First-principles data

Calculations on BiAlPAs in P-4m2, No. 115 with DFT (r2SCAN) yield a cell volume V (Z = 2) of 219.9 Å³.
Calculations on Zr2WTi2C5 in R3m, No. 160 with PET-OMat-S (machine-learned potential) yield a cell volume V (hexagonal axes, 30 atoms) of 339.9 Å³ and a volume per atom of 11.33 Å³.
With r2SCAN+U, we obtain for Ti3O5 in P-1, No. 2 a cell volume V (Z = 4) of 350.4 Å³.
With r2SCAN+SOC, we obtain for CaIrGa3 in I4mm, No. 107 a cell volume V of 192.6 Å³ and a number of formula units Z of 2.
With DFT-PBE, we obtain for LaCo2As2 in I4/mmm, No. 139 a cell volume V of 174.2 Å³ and a number of atoms in the cell of 10.
Calculations on CeRu4P12 in Im-3, No. 204 with r2SCAN0 yield a cell volume V (34 atoms) of 514.1 Å³ and a volume per atom of 15.12 Å³.
Calculations on AgCdAsO4 in Fdd2, No. 43 with DFT (r2SCAN) yield a cell volume V of 763.3 Å³ and a number of formula units Z of 8.
Calculations on Zr3Zn in Pm-3m with hybrid DFT (HSE06) yield a cell volume V of 82.45 Å³ and a number of atoms in the cell of 4.